DFT results

CaZnP (C2/m) (+3% uniaxial strain along [010]) was studied in HSE06, where its maximum distance from Ca to its first-shell neighbors equals 3.269 Å and its mean strain normal to the load axis equals -0.865 %.